Computed values

Crystal & Symmetry & System & Method & Remark & Result \\
\hline
C8HKN4O2 & P21/c & - & r²SCAN+rVV10 shifted to the HSE06 gap & - & refractive index at 589 nm in a direction 33° from the a axis 1.54; refractive index for 589 nm light polarised parallel to the b-axis 2.17; n(589 nm) at 27° from c 2.88 \\
LaNiAs2 & I-4m2 & - & r²SCAN+rVV10 & - & net magnetic moment μ 0.00 μB per atom \\
Sr₂CaAu & Cmcm & - & r2SCAN meta-GGA & - & elastic shear modulus 6.4 GPa; Young's modulus 17.5 GPa; Poisson ratio 0.35; theoretical density 4.44 g/cm³; bulk modulus B 19.6 GPa; universal anisotropic index 2.6 \\
largely disordered BaIr/a-HfO₂, interfacial oxygen 4.5 nm⁻² & - & - & r2SCAN meta-GGA & a learned potential made the glass; this method failed its lab check & metal gate effective work function 3.398 eV \\
Pt2SSe & P-4m2 & - & PET-OMAD-S (machine-learned potential) & - & K_0 115 GPa \\
MgSnO₃ & Pnma & - & r²SCAN + spin-orbit coupling & - & hole-band spin splitting 0.00 meV; α (VB spin splitting) 0.00 eV Å; conduction-band spin splitting Δ_c 0.00 meV; conduction-band spin-splitting constant α 0.00 eV Å \\
Ba2RhPtSn4 & Amm2 & - & r2SCAN meta-GGA & - & E_form -0.76 eV atom⁻¹ \\
Mg₃HgS₄ & P-43m & point defect Li(Mg), defect formation energy minimized over growth conditions & r²SCAN with HSE06 band edges & further charges may be stable & defect formation energy at the valence band maximum (q = +1) 0.21 eV; defect formation energy at the valence band maximum (q = -1) 1.98 eV \\
BaTiF₆(11-20)/AlAs(110) interface & - & - & r²SCAN+rVV10 & - & work of separation (WoS) 0.407 J m⁻²; minimum distance across the interface d_min 1.71 Å; interfacial dipole -0.964 eV \\
ZnPt(CN)₆ & Fm-3m & - & r2SCAN meta-GGA & - & N 2p orbital occupancy per atom 3.6; normalized first moment of the occupied N 2p projected density of states about the VBM -1.88 eV \\
Zn₂GeF₆ & P-31m & - & r2SCAN meta-GGA & - & average Bader charge of Zn 1.51 e; average Bader charge of Ge 1.60 e; average Bader charge of F -0.77 e \\
C15 TaV₂ & - & 600 K & r2SCAN meta-GGA & metallic, and in good metals electrons carry most of the heat; by r2SCAN, their part is 7 W/(m K) at 300 K; the lattice part leaves out scattering by electrons, so may be too high & lattice contribution to the thermal conductivity 13 W/(m K); k_L (no isotope scattering) 13 W/(m K); lattice thermal conductivity at a crystallite size of 100 nm 8.4 W/(m K); lattice contribution to the thermal diffusivity 4.9 mm²/s; isochoric volumetric heat capacity 2.72 MJ/(m³ K); heat-capacity-weighted relative anharmonic linewidth (% of phonon frequency) 0.56 \\